## PtCo₅NbTi (Pmm2)
HSEsol results
calculated band gap: 0.0 eV

## SnBa₂Te₃ (C2/c), +0.75% isotropic strain within the (001) plane
GLLB-SC results
calculated band gap: 2.9 eV

## SnMgBr₆ (R3̄)
HSE06 results
calculated band gap: 2.3 eV

## PtCs₂TeO₆ (P3̄m1)
HSE06 results
calculated band gap: 4.6 eV

## Ag₃AsS₄ (silver thioarsenate) (Pmn2₁)
HSE06 results
calculated band gap: 1.7 eV

## NaCa2N (R3m)
r²SCAN results
calculated band gap: 0.0 eV

## cubic BaSnO3 (Pm-3m)
HSE06 results
calculated band gap: 2.6 eV
expt.: band gap = 3.1 eV (perovskite)

## C₃H₅N₂O₄PZn (P2₁/c)
HSE06 results
calculated band gap: 6.0 eV